Calculated properties

aluminum vanadium molybdenum oxide AlVMoO6 [P42nm, No. 102] | r²SCAN+U | electrons per atom (filled shells, O 2p): 4.9 | band centre from the valence band top (filled shells, O 2p): -3.51 eV
Rb2Se2S [Cmc21, No. 36] | r²SCAN+rVV10 | electrons per atom (filled shells, Rb 4p): 6.0 | band centre from the valence band top (filled shells, Rb 4p): -10.87 eV | electrons per atom (filled shells, Se 4p): 4.7 | band centre from the valence band top (filled shells, Se 4p): -1.85 eV | electrons per atom (filled shells, S 3p): 4.3 | band centre from the valence band top (filled shells, S 3p): -3.56 eV